Task: estimate the r2SCAN meta-GGA result for rhombohedral Ac₂AsS (space group R3̄m, No. 166).
Answer: conventional cell volume (hexagonal axes, Z = 3) 370.9 Å³

Q: What does rev-vdW-DF2 give for rhombohedral Bi₃SbTe₆ (space group R3m, No. 160)?
A: The unit-cell volume (hexagonal axes) is 1028 Å³ and the number of atoms in the cell is 30.

Task: estimate the DFT (PBEsol) result for monoclinic PtPd₃P (space group C2/m, No. 12).
Answer: unit cell volume (Z = 4) 296.8 Å³

Q: What does HISS give for hexagonal CeIr (space group P6₃/mmc, No. 194)?
A: The cell volume (4 atoms) is 89.60 Å³.

Q: What does rVV10 give for monoclinic SnFBr (space group P2₁/m, No. 11)?
A: The unit-cell volume (Z = 2) is 156.2 Å³ and the volume per atom is 26.03 Å³.

Task: estimate the r2SCAN meta-GGA result for monoclinic Li₃NdTb₂Se₆ (space group C2/m, No. 12).
Answer: unit-cell volume 573.4 Å³ and number of atoms in the cell 24

Task: estimate the OFR2 result for trigonal InAlN₂ (space group P3m1, No. 156).
Answer: cell volume (4 atoms) 51.82 Å³

Q: What does DFT (PBE) give for rhombohedral Zn₇Se₂Te₅ (space group R3m, No. 160)?
A: The cell volume V (hexagonal axes) is 1168 Å³, the number of atoms in the cell is 42 and the volume per atom is 27.82 Å³.

Task: estimate the r2SCAN meta-GGA result for monoclinic HfTiVTa₂C₅ (space group Pm, No. 6).
Answer: volume of the unit cell (Z = 2) 215.7 Å³

Q: What does r2SCAN meta-GGA give for tetragonal Tl₂GaAlTe₄ (space group I4̄2m, No. 121)?
A: The volume of the unit cell is 510.4 Å³, the number of formula units Z is 2 and the volume per atom is 31.90 Å³.

Task: estimate the r2SCAN meta-GGA result for 2H-germanium carbide.
Answer: volume of the unit cell (4 atoms) 47.61 Å³

Q: What does DFT (PBE) give for tetragonal YCo₉Si₂ (space group I4₁/amd, No. 141)?
A: The unit-cell volume is 583.2 Å³, the number of formula units Z is 4 and the volume per atom is 12.15 Å³.

Task: estimate the r2SCAN+rVV10 result for monoclinic TiTeF₈ (space group P2₁/c, No. 14).
Answer: cell volume V 606.8 Å³ and number of atoms in the cell 40

Task: estimate the DFT (PBEsol) result for BaPbZrNbO6 (space group F-43m).
Answer: volume of the unit cell (Z = 4) 553.2 Å³

Q: What does PET-MAD-S 1.6 (machine-learned potential) give for hexagonal gallium nitride?
A: The conventional cell volume (Z = 2) is 45.48 Å³ and the volume per atom is 11.37 Å³.

Q: What does PET-OMAD-S+D3(BJ) (machine-learned potential) give for monoclinic Rb₂NaInI₄ (space group P2/m, No. 10)?
A: The cell volume (8 atoms) is 315.0 Å³.

Task: estimate the r2SCAN meta-GGA result for monoclinic Ba₃YO₄ (space group C2/m, No. 12).
Answer: volume of the unit cell (16 atoms) 300.3 Å³

Q: What does r2SCAN meta-GGA give for Ni3Sn2Sb2 (space group C2/m)?
A: The volume of the conventional unit cell is 253.6 Å³ and the number of formula units Z is 2.

Q: What does OFR2 give for tetragonal Mg₂Zn₂SeTe₃ (space group P4̄m2, No. 115)?
A: The conventional cell volume is 229.5 Å³, the number of atoms in the cell is 8 and the volume per atom is 28.68 Å³.

Task: estimate the DFT (PBEsol) result for rhombohedral Ti₃NbC₂N₂ (space group R3m, No. 160).
Answer: unit cell volume (hexagonal axes, Z = 3) 237.8 Å³ and volume per atom 9.906 Å³

Q: What does r2SCAN meta-GGA give for rhombohedral In₂GaAlSb₄ (space group R3m, No. 160)?
A: The conventional cell volume (hexagonal axes) is 771.0 Å³ and the number of formula units Z is 3.

Q: What does DFT (PBE) give for orthorhombic Ni₄GeSi₃ (space group Cmc2₁, No. 36)?
A: The unit cell volume is 403.3 Å³ and the number of formula units Z is 4.

Q: What does CHGNet 0.3.0 (machine-learned potential) give for rhombohedral GeSi₂N₄ (space group R3m, No. 160)?
A: The unit cell volume (hexagonal axes, 42 atoms) is 382.1 Å³ and the volume per atom is 9.097 Å³.

Task: estimate the HSE06 hybrid DFT result for tetragonal PbGeO₃ (lead metagermanate) (space group P4mm, No. 99).
Answer: unit cell volume (Z = 1) 64.75 Å³

Task: estimate the r2SCAN meta-GGA result for NaCuTe (space group P4/nmm).
Answer: conventional cell volume 135.2 Å³ and number of formula units Z 2

Q: What does r2SCAN+U give for inverse spinel cobalt ferrite (space group P4₁22, No. 91)?
A: The unit-cell volume is 296.2 Å³ and the number of atoms in the cell is 28.

Q: What does r2SCAN+rVV10 give for monoclinic KHg(CN)₃ (space group P2₁, No. 4)?
A: The volume of the conventional unit cell is 301.1 Å³, the number of formula units Z is 2 and the volume per atom is 18.82 Å³.

Q: What does r2SCAN+rVV10 give for orthorhombic RaMg₂Se₃ (space group Immm, No. 71)?
A: The unit-cell volume (Z = 2) is 323.0 Å³.

Q: What does r2SCAN meta-GGA give for ZnB2O4 (space group C2/c)?
A: The conventional cell volume is 224.3 Å³ and the number of atoms in the cell is 28.

Q: What does r2SCAN meta-GGA give for Y3CuGeS7 (space group P63)?
A: The volume of the unit cell is 491.3 Å³ and the number of atoms in the cell is 24.

Q: What does DFT (PBEsol) give for BaSrZnO2Br2 (space group Cm)?
A: The unit cell volume is 318.3 Å³, the number of atoms in the cell is 14 and the volume per atom is 22.74 Å³.

Q: What does r2SCAN meta-GGA give for orthorhombic Ag₂GeO₃ (silver metagermanate) (space group Cmc2₁, No. 36)?
A: The volume of the unit cell (24 atoms) is 343.4 Å³.